1. BeCdS2 (I-42d, No. 122), lithium on the beryllium site (Li_Be): HSE06 (-/+) transition level above the valence band 0.45 eV, (-/+) transition level below the conduction band 3.07 eV
2. Cs5RuO4F2 (Amm2): r2SCAN+rVV10 m*_DOS (electrons) 12 m0, effective conduction band density of states (300 K) 9.8e+20 cm^-3, energy of the next same-spin conduction band above the lowest conduction band 0.79 eV, absolute energy difference between the majority- and minority-spin conduction band edges 0.49 eV, effective mass (holes) 13 m0, mh* (DOS) 8.6 m0
3. InAuZrSc (P4mm, No. 99): r²SCAN reflectance at 450 nm 43 %, reflectance at 550 nm 45 %, reflectance at 633 nm 48 %, reflectance at 650 nm 49 %
4. NbAu2 (I4/mmm): optB88-vdW minimum optical phonon frequency ω_min at the Γ point (imaginary modes negative) 125.1 1/cm